DFT (r2SCAN) predicts that the (11$\bar{2}$0) La$_{3}$CuSnS$_{7}$ surface (space group P6$_{3}$) (La-terminated, with La and 2 S beneath) has a surface energy σ of 0.90 J/m².
DFT (r2SCAN) predicts that the (100) surface of Ba3RhNb4O15 (space group P4/mbm) (remark: perhaps lowered by a distortion) has a surface energy σ of 1.01 J/m².
r2SCAN+rVV10 gives the (103) Ca$_{10}$Bi$_{4}$O$_{3}$ surface (space group I4/mmm) (terminated by a half layer of Ca, with CaO beneath) a surface energy σ of 0.60 J/m².
r2SCAN+rVV10 gives the (100) Ga$_{2}$Se$_{2}$S surface (space group Cc) (remark: may be polar) a surface energy σ of 0.65 J/m².
DFT (r2SCAN) gives the (110) Ca$_{3}$Al$_{2}$As$_{4}$ surface (space group C2/c) (As-terminated, with Al beneath) a surface energy σ of 0.81 J/m².
DFT-LDA gives the (100) Ag$_{2}$Cu$_{3}$ surface (space group P4/mmm) (film thickness 4.2 Å) (remark: doubtful: it includes the strain energy of another functional's geometry) a surface energy σ of 1.67 J/m².
DFT (r2SCAN) predicts that the (041) surface of CuGa2O2(AsO4) (space group C2/c) has a surface energy σ of 0.62 J/m².
DFT (r2SCAN) gives the (100) surface of HfRhCuSn (space group F-43m) (ending in half a plane of RhCu over HfSn) a surface energy σ of 1.84 J/m².
DFT (r2SCAN) gives the (10$\bar{1}$2) 6H-perovskite Ba$_{3}$MgSb$_{2}$O$_{9}$ surface (terminated by 2 O, with a half layer of Ba$_{4}$O$_{2}$, O, Sb and BaO beneath) a surface energy σ of 1.08 J/m².
r2SCAN+rVV10 gives the (10$\bar{1}$) BiIn$_{2}$GaS$_{6}$ surface (space group P2$_{1}$/m) (terminated by S (out of InS), with In (out of InS) and S beneath) a surface energy σ of 0.44 J/m².
DFT (PBEsol) gives the (130) HfZn surface (space group Cmcm) a surface energy σ of 1.81 J/m².
DFT (r2SCAN) gives the (10-10) surface of Ta2Be17 (space group R-3m) a surface energy σ of 2.76 J/m².
Experimentally, Ni (Fm-3m) has a mean surface energy of 1.82 J/m². DFT (PBEsol) gives the (11$\bar{2}$0) hcp Ni surface (space group P6$_{3}$/mmc) (film thickness 6.1 Å) a surface energy σ of 2.67 J/m².
DFT-LDA gives the (11$\bar{2}$0) Sr$_{3}$SSe$_{2}$ surface (space group P$\bar{3}$m1) (film thickness 6.5 Å) (remark: doubtful: it includes the strain energy of another functional's geometry) a surface energy σ of 1.04 J/m².
DFT (r2SCAN) predicts that the (110) ordered Ba$_{0.5}$Sr$_{0.5}$S surface (space group P4/mmm) has a surface energy σ of 0.37 J/m².
DFT (r2SCAN) gives the (10$\bar{1}$0) Zr$_{2}$BAs surface (space group P6$_{3}$/mmc) a surface energy σ of 1.61 J/m².